Computed values

PBEsol gives Ag2SnSTe2 (space group Cmc21) a unit-cell volume (24 atoms) of 697.9 Å³ and a volume per atom of 29.08 Å³.
PBEsol predicts that NbTiZn6 (space group P4/mmm, tetragonal) has a unit cell volume of 115.6 Å³, a number of formula units Z of 1 and a volume per atom of 14.45 Å³.
PET-OMat-S (machine-learned potential) gives rutile NbO2 (space group P42/mnm) a unit cell volume (Z = 2) of 73.70 Å³.
HISS gives CsGaH4 (space group F-43m) a unit-cell volume (24 atoms) of 489.0 Å³ and a volume per atom of 20.38 Å³.
r²SCAN predicts that BaCuAs (space group P-6m2) has a cell volume (Z = 3) of 225.7 Å³.
HSE06 gives Cd3S2Te3Zn2 (space group Imm2, orthorhombic) a unit cell volume of 571.2 Å³ and a number of formula units Z of 2.
PBEsol gives BaAgSi6 (space group P4/mmm) a volume of the conventional unit cell of 152.6 Å³ and a number of atoms in the cell of 8.
SCAN+rVV10 predicts that Y6Al2O (space group Fm-3m) has a unit cell volume of 867.3 Å³ and a number of formula units Z of 4.